DFT results

According to DFT-r2SCAN, HfCrIr2 [P4/mmm] has a resistivity times mean free path along worst axis of 15.6 ×10⁻¹⁶ Ω m².
At the DFT-r2SCAN level, TbPtAl [Pnma] shows a resistivity times mean free path along worst axis of 25.6 ×10⁻¹⁶ Ω m².
At the DFT-r2SCAN level, Y2NiRh2 [Immm] shows a resistivity times mean free path along worst axis of 26.1 ×10⁻¹⁶ Ω m².
According to DFT-r2SCAN, YFe2Si2B [P4/mmm] has a resistivity times mean free path along worst axis of 23.2 ×10⁻¹⁶ Ω m² and a spin polarisation of current of 37 %.
According to DFT-r2SCAN, Zr3RhGa3 [Cmcm] has a resistivity times mean free path along worst axis of 22.4 ×10⁻¹⁶ Ω m².
At the DFT-r2SCAN level, Mg2Ni2AuZn5 [P4/mbm] shows a resistivity times mean free path along worst axis of 12.7 ×10⁻¹⁶ Ω m².
At the DFT-r2SCAN level, VGa12Al6 [R-3] shows a resistivity times mean free path along worst axis of 19.7 ×10⁻¹⁶ Ω m².
At the DFT-r2SCAN level, FeNi2Cu [Pmmm] shows a resistivity times mean free path along worst axis of 11.8 ×10⁻¹⁶ Ω m² and a spin polarisation of current of 47 %.